| Formula | Symmetry | Case | Theory | Remark | Energy of substitution [eV] |
|---|---|---|---|---|---|
| Cd1 S2 Te2 Zn3 | Cm | silver-on-zinc substitution (Ag_{Zn}) (site 6 of 6), 1 in 12 | r²SCAN | - | 1.06 |
| cinnabar CdTe | - | calcium-on-cadmium substitution (Ca_{Cd}), 1 in 12 | TM | doubtful: it includes the strain energy of another functional's geometry | -2.35 |
| Ta5 W3 | P4/mmm | lead-on-tantalum substitution (Pb_{Ta}) (site 3 of 3), 1 in 20 | PBEsol | - | 2.29 |
| Ba3 O9 W2 | R-3m | strontium-on-barium substitution (Sr_{Ba}) (site 1 of 2), 1 in 12 | OFR2 | doubtful: it includes the strain energy of another functional's geometry | 0.07 |
| tau-MnAl | P4/mmm | cobalt-on-manganese substitution (Co_{Mn}), 1 in 16 | PET-OMat-S (machine-learned potential) | - | -0.12 |
| M-YTaO4 | C2/c | Ru substituting for Ta, 1 in 4 | r²SCAN | - | 8.05 |
| Ba1 O4 W1 | C2/c | molybdenum-on-tungsten substitution (Mo_{W}), 1 in 4 | r²SCAN | doubtful | 0.44 |
| S1 Se3 Zn4 | P-4m2 | cadmium-on-zinc substitution (Cd_{Zn}) (next to 4 Se), 1 in 16 | vdW-DF3-opt2 | doubtful: it includes the strain energy of another functional's geometry | 0.41 |
| Hf2 Mo1 Si2 Ta1 | Pmc2_1 | vanadium-on-tantalum substitution, 1 in 4 | HSE06 | - | 0.07 |
| Cu4 In2 Mg1 Ti1 | P4/mmm | hafnium-on-titanium substitution (Hf_{Ti}), 1 in 4 | HSE06 | doubtful: it includes the strain energy of another functional's geometry | -0.18 |
| H4 Na2 Pd1 | I4/mmm | iron-on-palladium substitution (Fe_{Pd}), 1 in 4 | r²SCAN | doubtful | 2.04 |
| YScIn2N4 | P21/m | Sr substituting for Y, 1 in 4 | r2SCAN+SOC | doubtful: it includes the strain energy of another functional's geometry | 3.80 |
| Bi3AsS6 | Cmc21 | Se substituting for S (next to 1 As and 3 Bi), 1 in 24 | HSE06 | - | -0.20 |
| SrRh2P2 | P3221 | Ir substituting for Rh (site 2 of 2), 1 in 12 | HSE06 | - | 0.22 |
| K1 La1 Na1 Nb1 O5 | P4/nmm | ruthenium-on-niobium substitution (Ru_{Nb}), 1 in 4 | r²SCAN | - | 7.28 |
| ZrSiO4 | I41/amd | Ge substituting for Si, 1 in 6 | HSE06 | - | 3.93 |